NbWAl (Imma)
functional: PET-OMat-S (machine-learned potential)
softest optical mode frequency at q = 0 (negative if unstable): 80.66 cm^-1